1. CdGeNSr₂ (#11), ε_biax = -3% in the (001) plane: r²SCAN+D3(BJ) density of states within about 0.2 eV of the Fermi level 0.405 states/eV per atom, mean in-plane stress, positive in tension -3.426 GPa
2. Co₇Pt (#225): r²SCAN theoretical band gap 0.0 eV
3. AgMnO₃ (#204): r²SCAN+U log moment slope with log volume 0.59, hydrostatic bulk modulus 193 GPa
4. rock salt-type KCl(001) covered by Ti(0001): r²SCAN+rVV10 (remark: this method failed a lab check: a work of adhesion's change between two substrates) work of separation 0.53 J/m², work of adhesion (at most twice the metal's surface energy) 0.53 J/m², contact angle 141 degrees